We ran Eliashberg theory (on r2SCAN's linear response, with PBEsol's spin-orbit correction) on Sc4Pd3AuHg4 (P4mm) (spin-orbit: if heavy) and found that its isotropic Eliashberg Tc (r2SCAN, SOC-corrected where applicable) is 0.0 K, its anisotropic Eliashberg Tc (r2SCAN, with any spin-orbit correction) is 0.0 K, its r2SCAN e-ph coupling parameter λ (incl. SOC correction, if any) is 0.25, its logarithmic average phonon frequency ω_log in r2SCAN, including any spin-orbit correction is 11.1 meV, its Sommerfeld coefficient γ (r2SCAN, SOC-corrected where applicable) is 11.04 mJ/(mol K²) and its λ⟨ω²⟩ is 58 meV².
When CsPdTe (Pnma) (spin-orbit: if heavy) is calculated with Eliashberg theory (on r2SCAN's linear response, with PBEsol's spin-orbit correction), the isotropic Eliashberg Tc (r2SCAN, SOC-corrected where applicable) is 0.0 K, the anisotropic Eliashberg Tc (r2SCAN, with any spin-orbit correction) is 0.0 K, the r2SCAN e-ph coupling parameter λ (incl. SOC correction, if any) is 0.26, the logarithmic average phonon frequency ω_log in r2SCAN, including any spin-orbit correction is 6.9 meV, the Sommerfeld coefficient γ (r2SCAN, SOC-corrected where applicable) is 2.37 mJ/(mol K²) and the product λ⟨ω²⟩ of EPC constant and mean square phonon frequency in r2SCAN, with any SOC correction is 30 meV².